Calculated properties

Q: What does HSE06 give for a chemically disordered alloy of Eu0.25Bi0.75VO4 (space group I41/amd)?
A: The calculated electronic band gap is 2.8 eV.

Q: What does r²SCAN give for Au4Ca3Ge4 (space group Immm)?
A: The formation energy is -0.6 eV/atom.

Q: What does r2SCAN + spin-orbit coupling give for p-type transport in AlH3 (space group R-3c)?
A: The Seebeck coefficient S at T = 300 K and doping concentration 1e+18 cm⁻³ is 817 uV/K, the Seebeck coefficient S at T = 300 K and doping concentration 1e+19 cm⁻³ is 619 uV/K, the Seebeck coefficient S at T = 300 K and doping concentration 1e+20 cm⁻³ is 421 uV/K and the Seebeck coefficient S at T = 300 K and doping concentration 1e+21 cm⁻³ is 222 uV/K.

Q: What does HSE06 give for InCdIr4Sr4Si2 (space group I4mm)?
A: The calculated electronic band gap is 0.0 eV.

Q: What does r²SCAN give for Cr2Sc5C7 (space group Cmmm)?
A: The elastic constant C44 is 135 GPa, the elastic constant C55 is 55.5 GPa and the elastic constant C66 is 87.6 GPa.

Task: estimate the r2SCAN+rVV10 result for Zr3TaSe8 (space group R-3m).
Answer: spectral width of the hyperbolic regime 0.24 eV and average imaginary part of the interband relative permittivity (800–2500 nm) 2.4

Q: What does r²SCAN give for LuC2 (space group C2/m)?
A: The Θ_D (elastic) is 398.0 K.

Task: estimate the r²SCAN result for Ti2PbO5 (010) (space group Pmmn) (O termination above Ti, O and PbO).
Answer: average surface stress (f_xx + f_yy)/2 (positive in tension) 2.6 N/m